First-principles data

gamma-Y2Si2O7 (space group P21/c) by r²SCAN, Reuss's bound at 300 K => bulk modulus in the Reuss approximation at T = 300 K from the r2SCAN meta-GGA 139.7 GPa; vs experiment: bulk modulus 112 GPa (γ, ceramic)
LaSbSiO6 (space group P-31c) by r²SCAN, Reuss's bound at 300 K => bulk modulus in the Reuss approximation at T = 300 K from the r2SCAN meta-GGA 156.0 GPa
Fe16Ga7Sc6Si (space group Fm-3m) by r²SCAN, Reuss's bound at 300 K => bulk modulus in the Reuss approximation at T = 300 K from the r2SCAN meta-GGA 108.1 GPa